DFT results

MnTaTe2 [Cmce] by r²SCAN+rVV10 => electrons per atom (filled shells, Mn 3d) 5.7, band centre from the Fermi level (filled shells, Mn 3d) -2.81 eV, electrons per atom (filled shells, Ta 5d) 4.2, band centre from the Fermi level (filled shells, Ta 5d) -2.64 eV, electrons per atom (filled shells, Te 5s) 1.8, band centre from the Fermi level (filled shells, Te 5s) -11.98 eV